We ran r²SCAN on the Mg-Ag compound MgAg7 [Fm-3m, #225] and found that its bulk modulus is 95 GPa. We ran PET-MAD-S 1.6 (machine-learned potential) on the Sr-Zn-Al compound SrZn3Al4 [P4/mmm, #123] and found that its bulk modulus is 66 GPa. When D019 WCo3 [P63/mmc] is calculated with r²SCAN, the bulk modulus is 254 GPa. We ran r²SCAN on the La-Pt-Al compound LaPtAl4 [Cmcm, #63] and found that its bulk modulus is 91 GPa. We ran PET-OMat-S (machine-learned potential) on the W-Pd compound WPd3 [Pm-3m, #221] and found that its bulk modulus is 243 GPa. When TaTi2Si3C6 [P3m1, #156] is calculated with PET-OMat-S (machine-learned potential), the bulk modulus is 178 GPa. When HfZnNi [I4mm] is calculated with PET-OMat-S (machine-learned potential), the bulk modulus is 129 GPa. We ran r²SCAN on Sr2MnHfO6 (strontium manganese hafnium oxide) [I4/m, #87] and found that its bulk modulus is 183 GPa. When HgP2 (mercury phosphide) [P6_3/mmc, #194] is calculated with r2SCAN+rVV10, the bulk modulus is 34 GPa. We ran r2SCAN+D4 on TiMo7S16 (titanium molybdenum sulfide) [Cm, #8] and found that its bulk modulus is 55 GPa. We ran r²SCAN on Mn3GeO6 [R3] and found that its bulk modulus is 183 GPa. We ran r²SCAN on the Sc-Mg-Zr compound Sc4Mg3Zr [P4/mmm, #123] and found that its bulk modulus is 55 GPa. When YRhZn [Pnma] is calculated with r²SCAN, the bulk modulus is 110 GPa. We ran r²SCAN on the Gd-Ga-Al compound GdGaAl3 [I4mm, #107] and found that its bulk modulus is 79 GPa. We ran r2SCAN+rVV10 on cubic perovskite ScRh3B and found that its bulk modulus is 220 GPa. We ran r2SCAN+rVV10 on Rh8CdZn7Sb8 [R-3m] and found that its bulk modulus is 102 GPa.